Simulation summary

* trigonal W$_{2}$MoGeC$_{4}$ (space group P3m1, trigonal), -1% equibiaxial strain in (11-20): PBEsol+DMFT Sommerfeld parameter γ 7.992 mJ/(mol K²)
* rhombohedral Co$_{3}$CuAl$_{3}$ (space group R3m, rhombohedral), +3% axial strain in the [0001] direction: PBEsol+DMFT Sommerfeld parameter γ 54.348 mJ/(mol K²)
* TaNbCo4Mo2 (space group P-4m2): PBEsol+DMFT Sommerfeld parameter γ 33.584 mJ/(mol K²)
* triclinic ordered Hf$_{2}$Ta$_{0.5}$Nb$_{0.5}$Se$_{3}$Te$_{3}$ (space group P1, triclinic): PBEsol+DMFT Sommerfeld parameter γ 12.870 mJ/(mol K²)
* hexagonal CoPd (space group P-6m2, hexagonal): PBEsol+DMFT Sommerfeld parameter γ 75.80 mJ/(mol K²)
* L10 CoPt (space group P4/mmm): PBEsol+DMFT Sommerfeld parameter γ 36.74 mJ/(mol K²)
* Ti6W5Al (space group Immm), +3% uniaxial strain along [100], other dimensions held: PBEsol+DMFT Sommerfeld parameter γ 30.47 mJ/(mol K²)
* trigonal Hf$_{3}$Zr$_{3}$FeSe$_{2}$ (space group P31m, trigonal): PBEsol+DMFT Sommerfeld parameter γ 15.543 mJ/(mol K²)
* orthorhombic RuCo$_{2}$GeSi$_{2}$ (space group Amm2, orthorhombic), +2% strain along [001], no Poisson relaxation: PBEsol+DMFT Sommerfeld parameter γ 19.086 mJ/(mol K²)
* hexagonal FeGa$_{2}$Al$_{6}$ (space group P-62m, hexagonal): PBEsol+DMFT Sommerfeld parameter γ 14.283 mJ/(mol K²)
* orthorhombic MnFe$_{4}$Ni$_{2}$Ga (space group Amm2, orthorhombic): PBEsol+DMFT Sommerfeld parameter γ 101.36 mJ/(mol K²)
* monoclinic Ta$_{5}$Rh (space group C2/m, monoclinic): PBEsol+DMFT Sommerfeld parameter γ 8.280 mJ/(mol K²)
* orthorhombic NiAuSn$_{8}$Sb$_{10}$ (space group Cmmm, orthorhombic): PBEsol+DMFT Sommerfeld parameter γ 28.84 mJ/(mol K²)
* hexagonal Ta$_{4}$Cr$_{3}$ (space group P6/mmm, hexagonal): PBEsol+DMFT Sommerfeld parameter γ 15.092 mJ/(mol K²)
* tetragonal NiCuTe (space group P4/nmm, tetragonal), (001) surface, d$_{slab}$ = 11.5 Å: PBEsol+DMFT Sommerfeld parameter γ 6.822 mJ/(mol K²)
* tetragonal Co$_{2}$NiAg (space group P4mm, tetragonal), (110) surface, d$_{slab}$ = 3.7 Å: PBEsol+DMFT Sommerfeld parameter γ 178.80 mJ/(mol K²)
* hexagonal vanadium monoselenide (VSe) (space group P-6m2, hexagonal), lattice parameters set to TiSe values: PBEsol+DMFT Sommerfeld parameter γ 14.908 mJ/(mol K²)
* Ta6PdSn (space group P3): PBEsol+DMFT Sommerfeld parameter γ 23.768 mJ/(mol K²)
* cubic CaMgCo$_{4}$ (space group F-43m, cubic), -0.75% axial strain in the [001] direction: PBEsol+DMFT Sommerfeld parameter γ 123.36 mJ/(mol K²)
* monoclinic V$_{4}$AgAuS$_{8}$ (space group Cm, monoclinic): PBEsol+DMFT Sommerfeld parameter γ 37.23 mJ/(mol K²)
* tetragonal Ti$_{2}$WGa$_{2}$ (space group P4/mbm, tetragonal): PBEsol+DMFT Sommerfeld parameter γ 7.970 mJ/(mol K²)
* trigonal TiPt$_{3}$Se$_{6}$Te$_{2}$ (space group P3m1, trigonal): PBEsol+DMFT Sommerfeld parameter γ 11.29 mJ/(mol K²)
* cubic ordered W$_{0.5}$Mo$_{0.5}$ (space group Fd-3m, cubic), (111) surface, d$_{slab}$ = 3.6 Å: PBEsol+DMFT Sommerfeld parameter γ 7.860 mJ/(mol K²)
* tetragonal Ca$_{2}$NiAu$_{3}$Ga$_{4}$ (space group P-4m2, tetragonal), +3.6% equibiaxial strain in (100): PBEsol+DMFT Sommerfeld parameter γ 12.42 mJ/(mol K²)